When CdZn4Te5 (P3m1) is calculated with r²SCAN+SOC, the σ/τ at zero doping and T = 600 K is 2.1e-05 ×10¹⁸ per Ω m s and the σ/τ at zero doping and T = 900 K is 0.0016 ×10¹⁸ per Ω m s. When Mg4Ba9H (I4/m) is calculated with DFT (r2SCAN), the magnetization M is 0.00 μ_B/atom. We ran MACE-MPA-0 (machine-learned potential) on ScLuLa6O2 (Fm-3m) (-0.5% biaxial strain parallel to (001)) (remark: without LO-TO splitting) and found that its highest optical phonon frequency at Γ is 276 1/cm. We ran r²SCAN+rVV10 on Zr2US6 (P-31m) and found that its energy above the convex hull is 50 meV atom⁻¹, its cohesion energy is 5.79 eV per atom, its density is 4.64 g/cm3 and its ΔEf with SOC is -1.751 eV per atom. When InTa7O19 (P-6c2) is calculated with DFT (r2SCAN), the stiffness coefficient c11 is 299 GPa, the stiffness coefficient c12 is 259 GPa, the stiffness coefficient c13 is 93.8 GPa, the stiffness coefficient c33 is 375 GPa and the stiffness coefficient c44 is 51.1 GPa. We ran DFT (r2SCAN) on Os4SmB4(100) surface (P42/n) (terminated by half a plane of Sm over Os) and found that its azimuthally averaged tensile surface stress is -0.1 N/m. When C11b AlCr2 ([100] axis strained uniaxially by +1%) is calculated with hybrid DFT (HSE06), the computed electronic band gap is 0.00 eV. We ran mBJ on CdSr2As2 (Cmc21) and found that its computed minimum direct gap minus fundamental gap with the modified Becke–Johnson potential is 0.00 eV.